CaB6 [Pm-3m] by r2SCAN -> unit cell volume 70.77 Å³, number of atoms in the cell 7